Q: What does DFT (r2SCAN) give for BaMg2Al2 (space group I4/mmm)?
A: The energy above hull is 26 meV/atom, the cohesive energy is 2.69 eV/atom, the states at Fermi level is 0.46 per eV per atom, the unenhanced Sommerfeld coefficient is 5.45 mJ/(mol K²) and the density is 2.89 g/cm³.

Task: estimate the DFT (r2SCAN) result for CaLa5In3 (space group P-62m, #189).
Answer: energy above hull 0.0 meV/atom, cohesive energy 3.73 eV/atom, states at Fermi level 0.36 per eV per atom, unenhanced Sommerfeld coefficient 7.65 mJ/(mol K²) and density 6.05 g/cm³

Q: What does DFT (r2SCAN) give for Y4CuSe3 (space group I4/mmm)?
A: The energy above hull is 50 meV/atom, the cohesive energy is 5.06 eV/atom, the states at Fermi level is 0.70 per eV per atom, the unenhanced Sommerfeld coefficient is 13.12 mJ/(mol K²) and the density is 5.71 g/cm³.

Q: What does DFT (r2SCAN) give for RuRh2Pt3 (space group P2_1/m, #11)?
A: The energy above hull is 29 meV/atom, the cohesive energy is 5.71 eV/atom, the states at Fermi level is 1.26 per eV per atom, the unenhanced Sommerfeld coefficient is 17.88 mJ/(mol K²), the density is 17.06 g/cm³ and the formation energy with spin-orbit coupling is -0.010 eV/atom.

Task: estimate the PBEsol+DMFT result for the CaRuAsF (100) surface (space group P4/nmm, #129) (8.1 Å film).
Answer: electronic heat capacity coefficient γ 4.616 mJ/(mol K²)

Q: What does r2SCAN+rVV10 give for amorphous (Al2O3)0.471(HfO2)0.529 (remark: a learned potential made the glass)?
A: The vibrational entropy at 300 K is 1.90 k_B per atom and the zero-point energy is 81.9 meV/atom.

Q: What does DFT (r2SCAN) give for CaNi5Ga7 (space group Imm2, #44)?
A: The energy above hull is 59 meV/atom, the cohesive energy is 3.88 eV/atom, the states at Fermi level is 0.49 per eV per atom, the unenhanced Sommerfeld coefficient is 15.1 mJ/(mol K²) and the density is 7.56 g/cm³.

Task: estimate the DFT (r2SCAN) result for Ru2Rh3Pt (space group Cmcm).
Answer: energy above hull 44 meV/atom, cohesive energy 5.75 eV/atom, states at Fermi level 1.08 per eV per atom, unenhanced Sommerfeld coefficient 15.30 mJ/(mol K²), density 14.04 g/cm³ and formation energy with spin-orbit coupling 0.014 eV/atom

Q: What does DFT (r2SCAN) give for MoPd5Cu4 (space group P4/mmm, #123)?
A: The energy above hull is 17 meV/atom, the cohesive energy is 4.26 eV/atom, the states at Fermi level is 0.53 per eV per atom, the unenhanced Sommerfeld coefficient is 12.5 mJ/(mol K²) and the density is 10.78 g/cm³.

Task: estimate the DFT (r2SCAN) result for SrRh3P2 (space group C2/m).
Answer: energy above hull 68 meV/atom, cohesive energy 5.08 eV/atom, states at Fermi level 0.39 per eV per atom, unenhanced Sommerfeld coefficient 5.58 mJ/(mol K²) and density 7.86 g/cm³

Q: What does DFT (r2SCAN) give for NbMnPd14 (space group P4/mmm, #123)?
A: The energy above hull is 29 meV/atom, the cohesive energy is 4.43 eV/atom, the states at Fermi level is 0.85 per eV per atom, the unenhanced Sommerfeld coefficient is 31.8 mJ/(mol K²) and the density is 11.32 g/cm³.

Q: What does DFT (r2SCAN) give for KNa2BO3 (space group Pmmn, #59)?
A: The vibrational entropy (50 K) is 11.2 J/(mol K), the vibrational entropy (100 K) is 43.4 J/(mol K), the vibrational entropy (200 K) is 105.7 J/(mol K), the vibrational entropy (298 K) is 154.0 J/(mol K), the vibrational entropy (600 K) is 255.5 J/(mol K) and the vibrational entropy (1000 K) is 338.1 J/(mol K).

Task: estimate the r2SCAN+rVV10 result for HgAs2 (space group P-3m1).
Answer: isochoric heat capacity (50 K) 41.4 J/(mol K), isochoric heat capacity (100 K) 56.4 J/(mol K), isochoric heat capacity (200 K) 68.4 J/(mol K), isochoric heat capacity (298 K) 71.7 J/(mol K), isochoric heat capacity (600 K) 74.1 J/(mol K) and isochoric heat capacity (1000 K) 74.4 J/(mol K)

Q: What does DFT (r2SCAN) give for amorphous Fe77Cr5P18 (at.%) (remark: a learned potential made the glass)?
A: The vibrational entropy at 300 K is 3.44 k_B per atom and the zero-point energy is 39.3 meV/atom.

Task: estimate the PBEsol+DMFT result for ordered Zr1.5Ti0.5CPb (space group P3m1, #156).
Answer: electronic heat capacity coefficient γ 4.920 mJ/(mol K²)

Q: What does PBEsol+DMFT give for NbFe2Ni (space group P4/mmm, #123) (at 2.5 GPa)?
A: The electronic heat capacity coefficient γ is 35.352 mJ/(mol K²).

Task: estimate the DFT (r2SCAN) result for MgVPd2 (space group P4/mmm).
Answer: energy above hull 48 meV/atom, cohesive energy 4.09 eV/atom, states at Fermi level 0.50 per eV per atom, unenhanced Sommerfeld coefficient 4.68 mJ/(mol K²) and density 7.89 g/cm³

Task: estimate the PBEsol+DMFT result for SnZrV2Se8 (space group P2/m, #10) (at 1 GPa).
Answer: electronic heat capacity coefficient γ 73.81 mJ/(mol K²)

Q: What does DFT (r2SCAN) give for RbCu4P2 (space group R-3m, #166)?
A: The energy above hull is 3 meV/atom, the cohesive energy is 3.55 eV/atom, the states at Fermi level is 0.23 per eV per atom, the unenhanced Sommerfeld coefficient is 3.78 mJ/(mol K²) and the density is 5.53 g/cm³.

Task: estimate the PBEsol+DMFT result for IrNiO4 (space group I41md).
Answer: electronic heat capacity coefficient γ 16.710 mJ/(mol K²)

Q: What does PBEsol+DMFT give for Mo2RuAl3 (space group P6_3/mmc, #194) (on the lattice of Nb2RuAl3)?
A: The electronic heat capacity coefficient γ is 12.672 mJ/(mol K²).

Q: What does r2SCAN+rVV10 give for EuIBr (space group Pnma, #62)?
A: The vibrational entropy (50 K) is 30.3 J/(mol K), the vibrational entropy (100 K) is 69.9 J/(mol K), the vibrational entropy (200 K) is 118.2 J/(mol K), the vibrational entropy (298 K) is 147.3 J/(mol K), the vibrational entropy (600 K) is 199.2 J/(mol K) and the vibrational entropy (1000 K) is 237.3 J/(mol K).

Q: What does DFT (r2SCAN) give for Ta5Ru6Ga (space group Immm, #71)?
A: The energy above hull is 74 meV/atom, the cohesive energy is 7.13 eV/atom, the states at Fermi level is 0.76 per eV per atom, the unenhanced Sommerfeld coefficient is 21.5 mJ/(mol K²), the density is 14.28 g/cm³ and the formation energy with spin-orbit coupling is -0.438 eV/atom.

Task: estimate the DFT (r2SCAN) result for TiNb3S6 (space group P6322).
Answer: energy above hull 0.0 meV/atom, cohesive energy 5.64 eV/atom, states at Fermi level 0.04 per eV per atom, unenhanced Sommerfeld coefficient 0.9 mJ/(mol K²) and density 4.73 g/cm³